Simulation summary

Cu2 S3 Si1 [Cmc21], -3% biaxial strain in (001), no Poisson relaxation; HSE06 hybrid DFT; softest optical mode frequency at q = 0 (negative if unstable): 66.76 cm^-1
Al1 As3 Ga3 N1 [Pmm2]; PET-MAD-S 1.6 (machine-learned potential); softest optical mode frequency at q = 0 (negative if unstable): 72.71 cm^-1
Sn3Pb3Si2 [P3m1], +1% biaxial strain in the (0001) plane; DFT (PBEsol); softest optical mode frequency at q = 0 (negative if unstable): 18.10 cm^-1
V3Al [Pm-3n]; r2SCAN meta-GGA (remark: doubtful); softest optical mode frequency at q = 0 (negative if unstable): 61.61 cm^-1
C2 Ge2 Mo3 Ti1 [P3m1]; PET-OMat-S (machine-learned potential); softest optical mode frequency at q = 0 (negative if unstable): 88.19 cm^-1
In1 Sc1 Zn1 [F-43m]; DFT (PBEsol); softest optical mode frequency at q = 0 (negative if unstable): 168.3 cm^-1
Ca3N2 (calcium nitride) [P63/mmc]; DFT (PBEsol); softest optical mode frequency at q = 0 (negative if unstable): 83.62 cm^-1
PbHfO3 [R3m]; r2SCAN meta-GGA; softest optical mode frequency at q = 0 (negative if unstable): 77.00 cm^-1; average high-frequency dielectric constant: 5.316; direction-averaged n(0): 2.306; optical birefringence (extraordinary minus ordinary): -0.037
Si1 Sn9 [R3m], +3% biaxial strain in (0001), no Poisson relaxation; DFT (PBEsol); softest optical mode frequency at q = 0 (negative if unstable): 26.23 cm^-1
Cd1 O6 Ti1 W1 [P312]; HSE06 hybrid DFT; softest optical mode frequency at q = 0 (negative if unstable): -111.5 cm^-1
Au2CuSi [P4/mmm]; DFT (PBEsol); softest optical mode frequency at q = 0 (negative if unstable): 48.48 cm^-1
Br2 Cl1 Tl1 [P1]; rVV10; softest optical mode frequency at q = 0 (negative if unstable): 31.99 cm^-1
Ba1 Cu1 Sn1 [P-6m2], lattice fixed to that of BaAuSn; WC; softest optical mode frequency at q = 0 (negative if unstable): 95.36 cm^-1
Ba3 Bi2 Fe1 O9 [P-3m1], external pressure of 6 GPa; PET-OMat-S (machine-learned potential); softest optical mode frequency at q = 0 (negative if unstable): 54.07 cm^-1
Cd3 Mg1 Pd2 [P6/mmm], lattice fixed to that of MgPd2Zn3; HSE06 hybrid DFT; softest optical mode frequency at q = 0 (negative if unstable): -102.2 cm^-1
In1 Y2 Zn1 [P4/mmm], +2.4% axial strain in the [001] direction; MACE-MPA-0 (machine-learned potential); softest optical mode frequency at q = 0 (negative if unstable): 87.99 cm^-1
Cs3 Rb1 Te2 [P-4m2], (001) biaxial strain, ε = +1.5%; HSE06 hybrid DFT; softest optical mode frequency at q = 0 (negative if unstable): 34.81 cm^-1
Mg1 N2 Ti1 [I41/amd], lattice fixed to that of MgTaN2; DFT (PBEsol); softest optical mode frequency at q = 0 (negative if unstable): -206.6 cm^-1
Ir5 Ru1 [Cmmm], +3% biaxial strain in (001), no Poisson relaxation; DFT (PBEsol); softest optical mode frequency at q = 0 (negative if unstable): 99.26 cm^-1
Pt6SnSb [Fm-3m]; PET-OMat-S (machine-learned potential); softest optical mode frequency at q = 0 (negative if unstable): -43.76 cm^-1
Ti4PdS8 [I-4m2]; MACE-MPA-0 (machine-learned potential); softest optical mode frequency at q = 0 (negative if unstable): 33.35 cm^-1
B4 Nb3 [Immm], -2.4% biaxial strain in (100), no Poisson relaxation; MACE-MPA-0 (machine-learned potential); softest optical mode frequency at q = 0 (negative if unstable): 204.2 cm^-1
Al1 Bi2 O6 Sc1 [R3], (0001) biaxial strain, ε = +0.75%; r2SCAN meta-GGA; softest optical mode frequency at q = 0 (negative if unstable): 72.44 cm^-1; average high-frequency dielectric constant: 5.456; direction-averaged n(0): 2.336; optical birefringence (extraordinary minus ordinary): -0.067
Ta2GaC MAX phase [P63/mmc], +2.4% biaxial strain in the (0001) plane; DFT (PBEsol); softest optical mode frequency at q = 0 (negative if unstable): 64.06 cm^-1